According to rev-vdW-DF2, 1T-titanium disulfide [P-3m1, #164] has an interlayer sliding barrier of 4.14 meV Å⁻² and an interlayer slip barrier (harder-to-shear interface if there are two) of 4.14 meV Å⁻².
According to r²SCAN+U+rVV10, CdV2F12 [P21] has an interlayer sliding barrier of 1.10 meV Å⁻² and an interlayer slip barrier (harder-to-shear interface if there are two) of 1.10 meV Å⁻².
At the r²SCAN+rVV10 level, 2H-NbS2 [P63/mmc] shows an interlayer sliding barrier of 2.29 meV Å⁻².
At the r²SCAN+U+rVV10 level, O3-cobalt dioxide shows an interlayer sliding barrier of 1.51 meV Å⁻².
At the vdW-DF-cx level, F3 O3 Sb1 Se1 [P-3, #147] shows an interlayer sliding barrier of 0.57 meV Å⁻² and an interlayer slip barrier (harder-to-shear interface if there are two) of 3.65 meV Å⁻².
According to r²SCAN+rVV10, Be1 Bi1 Hf1 [Cmcm, #63] has an interlayer sliding barrier of 4.02 meV Å⁻² and an interlayer slip barrier (harder-to-shear interface if there are two) of 4.02 meV Å⁻².
At the r²SCAN+D4 level, Au1 Cu2 Te3 [Cmcm, #63] shows an interlayer sliding barrier of 3.30 meV Å⁻² and an interlayer slip barrier (harder-to-shear interface if there are two) of 3.30 meV Å⁻².
At the r²SCAN+rVV10 level, Zr5P2Te4 [R-3m] shows an interlayer sliding barrier of 1.83 meV Å⁻² and an interlayer slip barrier (harder-to-shear interface if there are two) of 1.83 meV Å⁻².
At the r²SCAN+rVV10 level, Na2CaSi4 [R-3m] shows an interlayer sliding barrier of 1.42 meV Å⁻² and an interlayer slip barrier (harder-to-shear interface if there are two) of 1.42 meV Å⁻².
According to r²SCAN+D4, SiSe [Pnma] has an interlayer sliding barrier of 8.71 meV Å⁻² and an interlayer slip barrier (harder-to-shear interface if there are two) of 8.71 meV Å⁻².
According to r²SCAN+rVV10, Ge3 Te4 [R-3m, #166] has an interlayer sliding barrier of 1.68 meV Å⁻² and an interlayer slip barrier (harder-to-shear interface if there are two) of 1.68 meV Å⁻².
At the r²SCAN+D4 level, CdI2-type titanium ditelluride shows an interlayer sliding barrier of 2.74 meV Å⁻² and an interlayer slip barrier (harder-to-shear interface if there are two) of 2.74 meV Å⁻².
At the r²SCAN+rVV10 level, I6 Na2 Nb1 [R-3, #148] shows an interlayer sliding barrier of 1.89 meV Å⁻².
At the r²SCAN+D4 level, tetradymite (Bi2Te2S) shows an interlayer sliding barrier of 1.67 meV Å⁻² and an interlayer slip barrier (harder-to-shear interface if there are two) of 1.67 meV Å⁻².
According to r²SCAN+rVV10, As2 Ge2 S5 [P-3m1, #164] has an interlayer sliding barrier of 1.74 meV Å⁻².